Computed values

With r2SCAN+SOC, we obtain for negative charge carriers (e⁻) in cubic Ni<sub>3</sub>InN (Pm-3m, no. 221) (remark: The undoped crystal's own electrons and holes change the coefficient by 10 μV/K or more up to 10²¹ per cm³ at 300 K, up to 10²¹ at 600 K and up to 10²¹ at 900 K, and the second set's often at heavier doping and lower temperature too. Those values, of which some even have their sign reversed, hang on the overlap, and on giving electrons and holes the same relaxation time. r2SCAN can close a real gap. HSE06 gives these bands no gap) a Seebeck coefficient at 900 K (doping 1e+18 per cm³) of 12 μV/K, a Seebeck coefficient at 900 K (doping 1e+19 per cm³) of 12 μV/K, a Seebeck coefficient at 900 K (doping 1e+20 per cm³) of 11 μV/K and a Seebeck coefficient at 900 K (doping 1e+21 per cm³) of 7 μV/K.

Calculations on A15 Nb<sub>3</sub>Si(310) surface (Pm-3n, no. 223) with r2SCAN yield a surface energy of 2.28 J/m².